{"compound": "orthorhombic MgSc2O4", "space_group": "#64", "method": "hybrid DFT (HSE06)", "unit cell volume [Å³]": 322.1, "number of atoms in the cell": 28}
{"compound": "monoclinic ThSnSe3", "space_group": "#11", "method": "hybrid DFT (HSE06)", "unit cell volume (Z = 2) [Å³]": 283.2}
{"compound": "tetragonal LaIr2B2N", "space_group": "#139", "method": "SCAN+rVV10", "unit cell volume (12 atoms) [Å³]": 149.9}
{"compound": "rhombohedral Sc2SbS", "space_group": "#160", "method": "DFT (r2SCAN)", "unit cell volume (hexagonal axes) [Å³]": 263.3, "number of atoms in the cell": 12, "volume per atom [Å³]": 21.94}
{"compound": "hcp Sc", "space_group": "P63/mmc", "method": "DFT-LDA", "unit cell volume (2 atoms) [Å³]": 45.07, "volume per atom [Å³]": 22.54}
{"compound": "Hf2CSe MAX phase", "method": "DFT (r2SCAN)", "unit cell volume (Z = 2) [Å³]": 126.9}
{"compound": "tetragonal KLaTi2O6", "space_group": "#123", "method": "DFT-LDA", "unit cell volume [Å³]": 114.9, "number of atoms in the cell": 10}
{"compound": "trigonal Mg3Pb3Se5Te", "space_group": "#156", "method": "DFT (r2SCAN)", "unit cell volume (12 atoms) [Å³]": 394.5}
{"compound": "rhombohedral NaFeO2", "space_group": "#155", "method": "DFT (r2SCAN)", "unit cell volume (hexagonal axes) [Å³]": 582.1, "number of atoms in the cell": 36}
{"compound": "tetragonal RuIrCuPt", "space_group": "#99", "method": "DFT (PBEsol)", "unit cell volume (Z = 1) [Å³]": 54.03}
{"compound": "WC-type MoN", "space_group": "P-6m2", "method": "r2SCAN+rVV10", "unit cell volume (Z = 1) [Å³]": 20.13}
{"compound": "rhombohedral ordered Cd0.2Zn0.8S0.8Te0.2", "space_group": "#160", "method": "r2SCAN+rVV10", "unit cell volume (hexagonal axes) [Å³]": 663.4, "number of atoms in the cell": 30, "volume per atom [Å³]": 22.11}
{"compound": "tetragonal Pb2SSe", "space_group": "#123", "method": "optB88-vdW", "unit cell volume [Å³]": 117.4, "number of formula units Z": 1}
{"compound": "triclinic Ba2YLuO5", "space_group": "#1", "method": "DFT (r2SCAN)", "unit cell volume (18 atoms) [Å³]": 327.2}
{"compound": "In2TaO5", "space_group": "P1", "method": "DFT (r2SCAN)", "unit cell volume [Å³]": 882.6, "number of formula units Z": 8}
{"compound": "hexagonal Ge3Si2C3", "space_group": "#187", "method": "rev-vdW-DF2", "unit cell volume (Z = 1) [Å³]": 143.7}
{"compound": "monoclinic HfO2", "space_group": "P21/c", "method": "MACE-MPA-0 (machine-learned potential)", "unit cell volume (Z = 4) [Å³]": 141.0, "volume per atom [Å³]": 11.75}
{"compound": "Ta", "space_group": "Fm-3m", "method": "SCAN", "unit cell volume (4 atoms) [Å³]": 72.57}
{"compound": "rhombohedral As3Se2", "space_group": "#166", "method": "hybrid DFT (HSE06)", "remark": "doubtful: it relaxed to a cell whose proportions differ from the given one's by over 8%", "unit cell volume (hexagonal axes, 15 atoms) [Å³]": 345.7, "volume per atom [Å³]": 23.05}
{"compound": "orthorhombic SrMn2O8", "space_group": "#70", "method": "r2SCAN+U", "unit cell volume [Å³]": 1332, "number of formula units Z": 8}
{"compound": "rhombohedral KNiAsO4", "space_group": "#148", "method": "r2SCAN+U", "unit cell volume (hexagonal axes, Z = 6) [Å³]": 618.2}
{"compound": "Hf6MoSi", "space_group": "Pm-3", "method": "PET-OMAD-S (machine-learned potential)", "unit cell volume (8 atoms) [Å³]": 155.3}
{"compound": "bcc Pd", "method": "EAM (force field)", "unit cell volume [Å³]": 29.41, "number of atoms in the cell": 2, "volume per atom [Å³]": 14.71}
{"compound": "trigonal AuCuI2", "space_group": "#156", "method": "DFT (PBE)", "unit cell volume (4 atoms) [Å³]": 127.2, "volume per atom [Å³]": 31.80}